r2SCAN run on tetragonal B3As2Sb [I-4m2, No. 119], +1% (001) biaxial strain finished: lattice constant a = 3.530 Å, lattice constant c = 14.80 Å, density = 5.476 g/cm³, mean distance to the nearest neighbour = 2.133 Å, shortest distance from As to its first shell of neighbours = 2.111 Å, longest distance from As to its first shell of neighbours = 2.119 Å
r2SCAN run on monoclinic Ba2PbZr3O9 [C2, No. 5], +3.6% (100) biaxial strain finished: lattice constant a = 10.03 Å, lattice constant b = 6.182 Å, lattice constant c = 7.525 Å, density = 6.401 g/cm³, mean distance to the nearest neighbour = 2.193 Å, shortest distance from Zr to its first shell of neighbours = 2.044 Å